- ZnMn6GeC2 (P4/mmm): DFT-PBE (remark: another spin order may be lower) magnetic moment per formula unit 7.65 μB
- ReMnPb2O6 (Fm-3m): DFT (LDA) (remark: doubtful; another spin order may be lower) magnetic moment 2.01 μB/formula unit
- Zr2Ir2Sn (Immm): DFT (r2SCAN) net magnetic moment 0.00 μB/formula unit
- α-KHF2: r2SCAN+rVV10 net magnetic moment 0.00 μB/formula unit